Computed values

Compound & Symmetry & Method & Result \\
\hline
AuCa2Pd2 & C2/c, monoclinic & r2SCAN meta-GGA & distance to the convex hull 12 meV/atom; cohesive energy 3.92 eV/atom; density of states at the Fermi level 0.26 per eV per atom; band value of the electronic specific heat coefficient 3.10 mJ/(mol K²); crystal density 7.65 g cm⁻³; DFT+SOC formation energy -0.758 eV/atom \\
HfMn3P2 & C2/m, monoclinic & r2SCAN meta-GGA & distance to the convex hull 85 meV/atom; cohesive energy 4.53 eV/atom; density of states at the Fermi level 0.43 per eV per atom; band value of the electronic specific heat coefficient 6.12 mJ/(mol K²); crystal density 8.40 g cm⁻³; DFT+SOC formation energy -0.723 eV/atom \\
In5PaRh & P4/mmm, tetragonal & r2SCAN meta-GGA & distance to the convex hull 0.0 meV/atom; cohesive energy 3.80 eV/atom; density of states at the Fermi level 0.59 per eV per atom; band value of the electronic specific heat coefficient 9.73 mJ/(mol K²); crystal density 9.34 g cm⁻³; DFT+SOC formation energy -0.402 eV/atom \\
AgAl3La3Si2 & P-62m, hexagonal & r2SCAN meta-GGA & distance to the convex hull 82 meV/atom; cohesive energy 4.42 eV/atom; density of states at the Fermi level 0.47 per eV per atom; band value of the electronic specific heat coefficient 9.90 mJ/(mol K²); crystal density 5.34 g cm⁻³ \\
B12LaMg & P4/mmm, tetragonal & r2SCAN meta-GGA & distance to the convex hull 76 meV/atom; cohesive energy 6.03 eV/atom; density of states at the Fermi level 0.08 per eV per atom; band value of the electronic specific heat coefficient 2.7 mJ/(mol K²); crystal density 3.46 g cm⁻³ \\
Co2La3Zn2 & C2/m, monoclinic & r2SCAN meta-GGA & distance to the convex hull 45 meV/atom; cohesive energy 3.62 eV/atom; density of states at the Fermi level 0.64 per eV per atom; band value of the electronic specific heat coefficient 10.57 mJ/(mol K²); crystal density 6.56 g cm⁻³ \\
I5Ra5Sn & C2/m, monoclinic & r²SCAN+rVV10 & distance to the convex hull 49 meV/atom; cohesive energy 3.27 eV/atom; density of states at the Fermi level 0.36 per eV per atom; band value of the electronic specific heat coefficient 9.5 mJ/(mol K²); crystal density 5.54 g cm⁻³; DFT+SOC formation energy -1.523 eV/atom \\
Ga2Te3Tl2 & C2/m, monoclinic & r²SCAN+rVV10 & distance to the convex hull 15 meV/atom; cohesive energy 2.98 eV/atom; density of states at the Fermi level 0.014 per eV per atom; band value of the electronic specific heat coefficient 0.21 mJ/(mol K²); crystal density 6.80 g cm⁻³; DFT+SOC formation energy -0.333 eV/atom \\